DFT results

* monoclinic BaSn2O2(OH)2 in P21/m, no. 11: r²SCAN+rVV10 vibrational free energy (50 K) 105 meV/atom, vibrational free energy (100 K) 102 meV/atom, vibrational free energy (200 K) 88 meV/atom, vibrational free energy (298 K) 66 meV/atom, vibrational free energy (600 K) -34 meV/atom, vibrational free energy (1000 K) -218 meV/atom
* orthorhombic sodium plumbite in Pbcn, no. 60: DFT (r2SCAN) vibrational free energy (50 K) 43 meV/atom, vibrational free energy (100 K) 40 meV/atom, vibrational free energy (200 K) 24 meV/atom, vibrational free energy (298 K) -2 meV/atom, vibrational free energy (600 K) -121 meV/atom, vibrational free energy (1000 K) -336 meV/atom